osmium arsenide Os3As2 (space group P-3m1); PBEsol; unit cell volume (Z = 1) 76.35 Å³
W2NbCN2 (space group Amm2); PBEsol; unit cell volume (12 atoms) 124.3 Å³